Calculated properties

PET-OMat-S (machine-learned potential) run on FePt3Co8 (space group P2/m) finished: cell volume = 147.2 Å³, number of formula units Z = 1, volume per atom = 12.27 Å³
GGA-PBEsol run on tetragonal AuAgFr₂Cl₆ (space group I4/mmm) finished: cell volume = 582.9 Å³, number of formula units Z = 2
rSCAN run on CsRbTeSe (space group P3m1) finished: cell volume = 186.1 Å³, number of formula units Z = 1, volume per atom = 46.53 Å³
rev-vdW-DF2 run on trigonal GaSbSe₂Te (space group P3m1) finished: cell volume (5 atoms) = 131.0 Å³